{"formula": "intermetallic Na5Au4Zn4", "sg": "I4/m", "xc": "r2SCAN", "total magnetic moment per formula unit [μB]": 0.00}